orthorhombic YBi$_{5}$ (Cmmm) by r²SCAN+rVV10 → colour CIELAB (L*) 88, colour CIELAB (a*) 0.00, colour CIELAB (b*) 3, colour CIELAB (C*) 3
Sc2AlB6 (P6/mmm) by DFT-r2SCAN → colour CIELAB (L*) 64, colour CIELAB (a*) -3, colour CIELAB (b*) -5, colour CIELAB (C*) 6
tetragonal CaRu$_{2}$Zn$_{2}$C (P4/mmm) by DFT-r2SCAN → colour CIELAB (L*) 73, colour CIELAB (a*) 0.00, colour CIELAB (b*) -2, colour CIELAB (C*) 2
tetragonal SrRh$_{2}$InSn (P4/nmm) by DFT-r2SCAN → colour CIELAB (L*) 79, colour CIELAB (a*) 4, colour CIELAB (b*) 1, colour CIELAB (C*) 4
tetragonal Sc$_{2}$MgAu (P4/mmm) by DFT-r2SCAN → colour CIELAB (L*) 75, colour CIELAB (a*) 3, colour CIELAB (b*) 1, colour CIELAB (C*) 4
V2Os2Al (I4/mmm) by DFT-r2SCAN → colour CIELAB (L*) 81, colour CIELAB (a*) -2, colour CIELAB (b*) -2, colour CIELAB (C*) 3
tetragonal VCr$_{4}$Al (P4/mmm) by DFT-r2SCAN → colour CIELAB (L*) 77, colour CIELAB (a*) 1, colour CIELAB (b*) -2, colour CIELAB (C*) 2
triclinic YPtAg (P$\bar{1}$) by DFT-r2SCAN → colour CIELAB (L*) 70, colour CIELAB (a*) 3, colour CIELAB (b*) -1, colour CIELAB (C*) 3
CaAu5Al (I-4m2) by DFT-r2SCAN → colour CIELAB (L*) 84, colour CIELAB (a*) -3, colour CIELAB (b*) 8, colour CIELAB (C*) 8
orthorhombic Mg$_{6}$Pt$_{5}$ (Cmmm) by DFT-r2SCAN → colour CIELAB (L*) 83, colour CIELAB (a*) 2, colour CIELAB (b*) 2, colour CIELAB (C*) 3
orthorhombic LaNiC$_{2}$ (Amm2) by DFT-r2SCAN → colour CIELAB (L*) 67, colour CIELAB (a*) 2, colour CIELAB (b*) -1, colour CIELAB (C*) 2
tetragonal Ca$_{3}$Hg$_{2}$In (P4/mmm) by DFT-r2SCAN → colour CIELAB (L*) 82, colour CIELAB (a*) 6, colour CIELAB (b*) 7, colour CIELAB (C*) 9
Pt5AgAs (P4/mmm) by DFT-r2SCAN → colour CIELAB (L*) 85, colour CIELAB (a*) 0.00, colour CIELAB (b*) 7, colour CIELAB (C*) 7
orthorhombic RbAg$_{4}$Br$_{7}$ (Immm) by r²SCAN+rVV10 → colour CIELAB (L*) 24, colour CIELAB (a*) 39, colour CIELAB (b*) -6, colour CIELAB (C*) 40
hexagonal BaPd$_{3}$Ga$_{2}$ (P6/mmm) by DFT-r2SCAN → colour CIELAB (L*) 82, colour CIELAB (a*) -1, colour CIELAB (b*) 14, colour CIELAB (C*) 14
tetragonal BaPt$_{2}$GeSi (P4/nmm) by DFT-r2SCAN → colour CIELAB (L*) 82, colour CIELAB (a*) -3, colour CIELAB (b*) 9, colour CIELAB (C*) 10
trigonal BaSrAl$_{2}$Si$_{2}$ (P$\bar{3}$m1) by DFT-r2SCAN → colour CIELAB (L*) 67, colour CIELAB (a*) -2, colour CIELAB (b*) -4, colour CIELAB (C*) 5
rhombohedral Sr$_{3}$Au$_{2}$ (R$\bar{3}$) by DFT-r2SCAN → colour CIELAB (L*) 86, colour CIELAB (a*) -1, colour CIELAB (b*) 6, colour CIELAB (C*) 6
SrRhZn4 (Pmma) by DFT-r2SCAN → colour CIELAB (L*) 82, colour CIELAB (a*) 0.00, colour CIELAB (b*) 10, colour CIELAB (C*) 10
HfRhPdGa (F-43m) by DFT-r2SCAN → colour CIELAB (L*) 66, colour CIELAB (a*) 0.00, colour CIELAB (b*) -8, colour CIELAB (C*) 8
monoclinic NiTiSnSe$_{3}$ (P2$_{1}$/m) by r²SCAN+rVV10 → colour CIELAB (L*) 70, colour CIELAB (a*) -1, colour CIELAB (b*) 0.00, colour CIELAB (C*) 1
orthorhombic Y$_{2}$ZrIr$_{2}$In$_{3}$ (Amm2) by DFT-r2SCAN → colour CIELAB (L*) 79, colour CIELAB (a*) 0.00, colour CIELAB (b*) 4, colour CIELAB (C*) 4
hexagonal Ta$_{4}$ZnSiC$_{2}$ (P$\bar{6}$m2) by DFT-r2SCAN → colour CIELAB (L*) 76, colour CIELAB (a*) 1, colour CIELAB (b*) 1, colour CIELAB (C*) 2
tetragonal Hf$_{2}$Ni$_{2}$Rh$_{4}$B (I4/mmm) by DFT-r2SCAN → colour CIELAB (L*) 79, colour CIELAB (a*) 0.00, colour CIELAB (b*) -1, colour CIELAB (C*) 1
orthorhombic Y$_{2}$Ni$_{3}$Al$_{9}$ (Cmcm) by DFT-r2SCAN → colour CIELAB (L*) 80, colour CIELAB (a*) -1, colour CIELAB (b*) 1, colour CIELAB (C*) 1
PtB (P-3m1) by DFT-r2SCAN → colour CIELAB (L*) 78, colour CIELAB (a*) -2, colour CIELAB (b*) 4, colour CIELAB (C*) 5
Ni6In2C (P4/mmm) by DFT-r2SCAN → colour CIELAB (L*) 76, colour CIELAB (a*) 0.00, colour CIELAB (b*) 12, colour CIELAB (C*) 12
tetragonal Zr$_{2}$CoZn (P4/mmm) by DFT-r2SCAN → colour CIELAB (L*) 77, colour CIELAB (a*) 0.00, colour CIELAB (b*) 5, colour CIELAB (C*) 5
tetragonal La$_{4}$SiTe$_{3}$ (I4/mmm) by r²SCAN+rVV10 → colour CIELAB (L*) 61, colour CIELAB (a*) -1, colour CIELAB (b*) 4, colour CIELAB (C*) 4
tetragonal Pd$_{3}$ZnIn$_{2}$ (P4/mmm) by DFT-r2SCAN → colour CIELAB (L*) 75, colour CIELAB (a*) 21, colour CIELAB (b*) 11, colour CIELAB (C*) 24
tetragonal HfZr$_{5}$Ru$_{4}$ (P4/mmm) by DFT-r2SCAN → colour CIELAB (L*) 78, colour CIELAB (a*) 0.00, colour CIELAB (b*) 4, colour CIELAB (C*) 4
cubic TaFeCoSn (F$\bar{4}$3m) by DFT-r2SCAN → colour CIELAB (L*) 79, colour CIELAB (a*) 5, colour CIELAB (b*) -3, colour CIELAB (C*) 5